Calculated properties

When LaRhSi (P213) is calculated with r2SCAN, the r2SCAN resistivity of a square wire of width 8 nm at 300 K, including any spin-orbit correction is 114.4 μΩ cm, the Drude momentum relaxation time of electrons at 300 K in r2SCAN, with any spin-orbit coupling correction included is 13.4 fs, the ρ_ph(77 K) from Ziman's formula (r2SCAN, with any SOC correction) is 13.59 μΩ cm, the unscreened free-carrier plasma energy (r2SCAN meta-GGA, any SOC correction included) is 2.23 eV, the phonon-limited TCR at 300 K is 0.357 % per K and the ratio of worst-direction to best-direction resistivity in r2SCAN, after any SOC correction is 1.00.
We ran r2SCAN on CaCoB4 (No. 65) (spin-orbit: if heavy) and found that its r2SCAN resistivity of a square wire of width 8 nm at 300 K, including any spin-orbit correction is 39.5 μΩ cm.
When Ba5Mg4Ag4 (I4/m) is calculated with r2SCAN, the r2SCAN resistivity of a square wire of width 8 nm at 300 K, including any spin-orbit correction is 56.9 μΩ cm, the Drude scattering time τ at 300 K is 8.5 fs, the ρ_ph(77 K) from Ziman's formula (r2SCAN, with any SOC correction) is 16.26 μΩ cm, the ħω_p (r²SCAN) is 2.77 eV, the relative increase in electron-phonon resistivity with temperature at 300 K in r²SCAN (spin-orbit correction included, if any) is 0.343 % per K and the ratio of worst-direction to best-direction resistivity in r2SCAN, after any SOC correction is 2.27.
We ran r2SCAN on Ti4Al2ON (No. 164) and found that its r2SCAN resistivity of a square wire of width 8 nm at 300 K, including any spin-orbit correction is 50.0 μΩ cm, its Drude momentum relaxation time of electrons at 300 K in r2SCAN, with any spin-orbit coupling correction included is 11.4 fs, its ρ_ph(77 K) from Ziman's formula (r2SCAN, with any SOC correction) is 3.05 μΩ cm, its unscreened free-carrier plasma energy (r2SCAN meta-GGA, any SOC correction included) is 3.04 eV, its relative increase in electron-phonon resistivity with temperature at 300 K in r²SCAN (spin-orbit correction included, if any) is 0.436 % per K and its ratio of worst-direction to best-direction resistivity in r2SCAN, after any SOC correction is 2.47.
We ran r2SCAN on Sc5AsSe4 (No. 71) and found that its r2SCAN resistivity of a square wire of width 8 nm at 300 K, including any spin-orbit correction is 45.5 μΩ cm, its Drude momentum relaxation time of electrons at 300 K in r2SCAN, with any spin-orbit coupling correction included is 5.0 fs, its ρ_ph(77 K) from Ziman's formula (r2SCAN, with any SOC correction) is 6.19 μΩ cm, its unscreened free-carrier plasma energy (r2SCAN meta-GGA, any SOC correction included) is 5.20 eV, its relative increase in electron-phonon resistivity with temperature at 300 K in r²SCAN (spin-orbit correction included, if any) is 0.356 % per K and its ratio of worst-direction to best-direction resistivity in r2SCAN, after any SOC correction is 1.06.
When ordered ScGa0.5Al2.5 (No. 123) (spin-orbit: if heavy) is calculated with r2SCAN, the r2SCAN resistivity of a square wire of width 8 nm at 300 K, including any spin-orbit correction is 27.2 μΩ cm.